Calculated properties

With r²SCAN, we obtain for LiMoNaO$_{4}$ [P4$_{1}$22, No. 91] a hole self-trapping energy of 0.85 eV and a depth of the self-trapped hole's level of 2.31 eV.
With r2SCAN+rVV10, we obtain for YLF (YLF) a hole self-trapping energy of 1.80 eV, a depth of the self-trapped hole's level of 4.22 eV and a hole hopping barrier of 0.00 eV.